EuHg (space group Pm-3m, #221); LDA (VWN); density of states within about 0.4 eV of the Fermi level: 2.923 states/eV per atom; spin polarisation near the Fermi level: 80.40 %; largest spin moment on one atom: 6.753 μB
HfZrInN (space group P2/m, #10), (1+1) SL; MS0; density of states within about 0.4 eV of the Fermi level: 0.379 states/eV per atom
Os3O6Br5Cl (space group Fmm2, #42), +2% [100] uniaxial strain; LDA; density of states within about 0.4 eV of the Fermi level: 0.687 states/eV per atom
Li2Se2SbPS2 (space group Pm, #6), fixed Li2Se2AsPS2 cell; HSE06; density of states within about 0.4 eV of the Fermi level: 0.029 states/eV per atom
InGa2N2Sb (space group Cm); r2SCAN (remark: doubtful); density of states within about 0.4 eV of the Fermi level: 0.152 states/eV per atom
Ti3Ni4 (space group R-3), Na substituting for Ni (14-fold site), 1 in 16; HSE06; density of states within about 0.4 eV of the Fermi level: 0.576 states/eV per atom
Lu6O3N2 (space group C2/m, #12), +1.5% (100) biaxial strain, out-of-plane dimension fixed; r2SCAN; density of states within about 0.4 eV of the Fermi level: 0.339 states/eV per atom; mean in-plane stress, positive in tension: 5.178 GPa
Fe7Rh (space group Im-3m, #229), Rh-site Mn (MnRh), 1 in every 4 substituted; r2SCAN; density of states within about 0.4 eV of the Fermi level: 0.680 states/eV per atom; spin polarisation near the Fermi level: -59.11 %; net spin moment of the cell: 82.33 μB; largest spin moment on one atom: 3.329 μB
Ti6Al3CN2 (space group C2/m, #12); HSE06; density of states within about 0.4 eV of the Fermi level: 0.348 states/eV per atom; shear modulus (Hill average): 114.2 GPa; Young's modulus (Hill average): 277.2 GPa; Poisson's ratio (Hill average): 0.214; longitudinal speed of sound in a polycrystal: 8.568 km/s; transverse speed of sound in a polycrystal: 5.171 km/s
LaPtAlSi2 (space group I4mm), neutral Al-on-La antisite, 45-atom cell; HSE06; density of states within about 0.4 eV of the Fermi level: 0.291 states/eV per atom
Y6NiSb2 (space group P-62m, #189), neutral Y interstitial (Y_i), cell size N_atoms = 27; HISS; density of states within about 0.4 eV of the Fermi level: 0.504 states/eV per atom; spin polarisation near the Fermi level: 7.08 %; largest spin moment on one atom: 0.365 μB
HfV2InC (space group P4/mmm, #123); r2SCAN; density of states within about 0.4 eV of the Fermi level: 0.789 states/eV per atom; highest zone-centre vibration of the computed cell: 649.1 cm⁻¹
CoPt2 (space group I4/mmm, #139); r2SCAN; density of states within about 0.4 eV of the Fermi level: 0.760 states/eV per atom; spin polarisation near the Fermi level: -47.04 %; largest spin moment on one atom: 2.226 μB
Sc2Pt3Al (space group R-3m, #166), neutral Al-on-Pt antisite defect (AlPt), cell size N_atoms = 24; HSE03; density of states within about 0.4 eV of the Fermi level: 0.408 states/eV per atom
Ca2NiPtGa (space group Cm, #8); PBEsol; density of states within about 0.4 eV of the Fermi level: 0.517 states/eV per atom; highest zone-centre vibration of the computed cell: 236.9 cm⁻¹; energy of mixing from Ca2Ni2Ga and Ca2Pt2Ga in the Immm structure: -15.69 meV/atom
Co2CuSn (space group P4/mmm, #123); r2SCAN (remark: doubtful: it relaxed to a cell whose proportions differ from the given one's by over 8%); density of states within about 0.4 eV of the Fermi level: 0.630 states/eV per atom; spin polarisation near the Fermi level: -44.93 %; highest zone-centre vibration of the computed cell: 260.9 cm⁻¹; largest spin moment on one atom: 1.655 μB
CsNiS2 (space group R-3m, #166); WC; density of states within about 0.4 eV of the Fermi level: 0.665 states/eV per atom; spin polarisation near the Fermi level: 42.85 %; largest spin moment on one atom: 0.575 μB
Ti3Sn (space group Pm-3m), Ta substituting for Sn, 1 in 8; r2SCAN-L; density of states within about 0.4 eV of the Fermi level: 1.358 states/eV per atom
Pt3Ni3Ge2Si4 (space group Pmm2), Al substituting for Si (site 3 of 4), 1 in 16; PBEsol; density of states within about 0.4 eV of the Fermi level: 0.270 states/eV per atom
Rh3GeBi2 (space group Cm, #8), Bi-site Cd (CdBi), 1 in every 12 substituted; r2SCAN; density of states within about 0.4 eV of the Fermi level: 0.496 states/eV per atom
CrMoP2 (space group P-3m1, #164), (1+1) SL; r2SCAN+rVV10; density of states within about 0.4 eV of the Fermi level: 0.508 states/eV per atom
Sb3Se4 (space group P63/m, #176); r2SCAN; density of states within about 0.4 eV of the Fermi level: 0.432 states/eV per atom
Hf2Pt9Zn (space group P4/mmm, #123), Hf-site Zr (ZrHf), 1 in every 8 substituted; SCAN+rVV10; density of states within about 0.4 eV of the Fermi level: 0.455 states/eV per atom
ZrTi7Se8 (space group Cm); r2SCAN; density of states within about 0.4 eV of the Fermi level: 0.547 states/eV per atom
Pt5PdCu6 (space group P2/m, #10), Pt-site Co (CoPt) (next to 8 Cu and 4 Pt), 1 in every 10 substituted; r2SCAN; density of states within about 0.4 eV of the Fermi level: 0.851 states/eV per atom; spin polarisation near the Fermi level: -19.58 %; net spin moment of the cell: 2.941 μB; largest spin moment on one atom: 2.159 μB
YZn2AlGa (space group P4/nmm, #129), (1+1) SL; TASK; density of states within about 0.4 eV of the Fermi level: 0.225 states/eV per atom
Fe5Ga2Al (space group I4/mmm), Sn substituting for Ga, 25% Sn; MS-PBEl; density of states within about 0.4 eV of the Fermi level: 0.854 states/eV per atom; spin polarisation near the Fermi level: -34.67 %; net spin moment of the cell: 18.85 μB; largest spin moment on one atom: 2.531 μB
Nb3Cr (space group C2/m, #12); PBEsol; density of states within about 0.4 eV of the Fermi level: 1.116 states/eV per atom; shear modulus (Hill average): 31.47 GPa; Young's modulus (Hill average): 89.60 GPa; Poisson's ratio (Hill average): 0.424; longitudinal speed of sound in a polycrystal: 5.261 km/s; transverse speed of sound in a polycrystal: 1.913 km/s
MnIr3 (space group Cmcm); r2SCAN; density of states within about 0.4 eV of the Fermi level: 0.917 states/eV per atom; largest spin moment on one atom: 3.350 μB
Pt2Te3 (space group R-3c, #167); BEEF-vdW; density of states within about 0.4 eV of the Fermi level: 0.486 states/eV per atom
Li3BaNb4O12 (space group Im-3), neutral C interstitial, 40-atom cell; PBEsol; density of states within about 0.4 eV of the Fermi level: 0.145 states/eV per atom
Hf8AlGaGe2B4 (space group Imm2, #44); r2SCAN (remark: doubtful: the cells may differ in a second way, such as a distortion that only some of them made, so their differences needn't come from the stated change); density of states within about 0.4 eV of the Fermi level: 0.454 states/eV per atom; energy of mixing from Hf4GaGeB2 and Hf4AlGeB2 in the P-6m2 structure: -0.851 meV/atom